Computed values

Formula	Space group	Theory	Remark	Result
Mn-Ru compound Mn₃Ru₁₃	Amm2	r2SCAN meta-GGA	-	net magnetic moment 1.56 μB per formula unit
HfGeAs₂	Pmm2	r2SCAN+rVV10	-	total spin moment 0.00 μB/formula unit
vacancy-ordered double perovskite cesium chlorostannate	-	r2SCAN+rVV10	-	net moment per formula unit 0.00 μB
Ge₂VBr₆	C2/m	r2SCAN+U+rVV10	-	total spin moment 3.00 μB per formula unit
CsIO₂F₂	Cmcm	r2SCAN+rVV10	-	magnetic moment 0.00 μB per formula unit
HfTiVN₃ (hafnium titanium vanadium nitride)	C2/m	LAK	another spin order may be lower	total magnetic moment 1.62 μB per formula unit
Sc-Co-Sn compound ScCo₂Sn	P4/mmm	WC	other calculations of this phase find no net moment	total magnetic moment 0.90 μB/formula unit
hexagonal dicerium trioxide	-	r2SCAN+D3	in its own antiferromagnetic order	total magnetic moment 0.00 μB per formula unit
CsCrP₂S₇	C2	r2SCAN+rVV10	other calculations of this phase find no net moment	net moment 3.00 μB per formula unit
VS2	Pnnm	GGA-PBEsol	another spin order may be lower	net magnetic moment 0.87 μB per formula unit
Nb₂WVS₈ (niobium tungsten vanadium sulfide)	Cmmm	HSE06 hybrid DFT	another spin order may be lower	total spin moment 1.38 μB per formula unit
Mn₂CuMoO₆ (manganese copper molybdenum oxide)	R3	GGA-PBEsol	another spin order may be lower	magnetic moment 6.95 μB per formula unit
RbAg2ZrBr8	P-1	r2SCAN+rVV10	-	net moment per formula unit 0.00 μB
Co2Ag2Ru	I4mm	AM05	another spin order may be lower	net moment per formula unit 2.68 μB
Fe-Pt-Ni compound FePt₂Ni	P4/mmm	GGA-PBEsol	-	net moment 4.66 μB/formula unit
Re-Ir compound Re₃Ir	P6₃/mmc	GGA-PBE	-	total magnetic moment per formula unit 0.00 μB